Computed values

crystal & symmetry & theory & result \\
\hline
BiSnPt6 & Cmcm & DFT (r2SCAN) & unit cell volume 558.7 Å³; number of atoms in the cell 32 \\
TaTi3O & Pm-3m & vdW-DF-cx & conventional cell volume 70.97 Å³; number of atoms in the cell 5; volume per atom 14.19 Å³ \\
α-germanium selenide & - & rev-vdW-DF2 & unit cell volume (8 atoms) 187.1 Å³ \\
Sn2ZnPt9 & P4/mmm & DFT (r2SCAN) & volume of the conventional unit cell 189.4 Å³; number of formula units Z 1; volume per atom 15.78 Å³ \\
Sr2Ir & Fm-3m & r2SCAN-L & unit cell volume (Z = 4) 381.7 Å³ \\
Ni6AlSi & P4/mmm & DFT (PBE) & volume of the conventional unit cell 88.48 Å³; number of atoms in the cell 8 \\
In3ScS6 & I41/amd & r2SCAN+rVV10 & cell volume 1870 Å³; number of atoms in the cell 80 \\
Bi3Ga3Au4 & P3m1 & AM05 & cell volume 231.3 Å³; number of atoms in the cell 10 \\
Cd4KRbCs2P4 & C2/m & PET-OMat-S (machine-learned potential) & unit-cell volume 766.5 Å³; number of formula units Z 2 \\
ScInSe3 & P21/m & PET-MAD-S 1.6+D3(BJ) (machine-learned potential) & volume of the unit cell 271.0 Å³; number of formula units Z 2 \\
BiCaO3 & R3 & SevenNet-l3i5+D3(BJ) (machine-learned potential) & conventional cell volume (hexagonal axes) 448.3 Å³; number of formula units Z 6 \\
CsAlO2 & Fd-3m & DFT (PBEsol) & conventional cell volume (32 atoms) 535.5 Å³ \\
MoIrSi & P-62m & MACE-MPA-0 (machine-learned potential) & volume of the unit cell (Z = 3) 126.2 Å³ \\
CoH & Fm-3m & MACE-MPA-0 (machine-learned potential) & unit cell volume (8 atoms) 50.12 Å³; volume per atom 6.265 Å³ \\
CdSnPbSe3 & C2 & DFT (PBEsol) & unit cell volume (Z = 2) 307.7 Å³ \\
MnCu2GeS4 & Pmn21 & DFT (PBE) & unit-cell volume (16 atoms) 310.2 Å³; volume per atom 19.39 Å³ \\
alpha-titanium(III) oxide & - & DFT (PBEsol) & volume of the conventional unit cell (hexagonal axes, Z = 6) 306.1 Å³; volume per atom 10.20 Å³ \\
zirconium silicon sulfide (ZrSiS) & P4/nmm & DFT (r2SCAN) & conventional cell volume (6 atoms) 102.6 Å³; volume per atom 17.10 Å³ \\
OsSi4P4 & P1 & DFT (r2SCAN) & unit-cell volume (9 atoms) 151.9 Å³ \\
BaPdI4O12 & P1 & BLYP & volume of the conventional unit cell 355.0 Å³; number of atoms in the cell 18 \\
AuAlS2 & P2/c & DFT (r2SCAN) & cell volume 150.5 Å³; number of atoms in the cell 8; volume per atom 18.81 Å³ \\
B1 magnesium oxide & - & revPBE & volume of the conventional unit cell (8 atoms) 78.79 Å³ \\
CuBS3 & Cc & DFT (r2SCAN) & cell volume V (20 atoms) 329.8 Å³; volume per atom 16.49 Å³ \\
indium monosulfide (InS) & P63mc & MACE-MPA-0 (machine-learned potential) & unit cell volume (4 atoms) 112.1 Å³; volume per atom 28.02 Å³ \\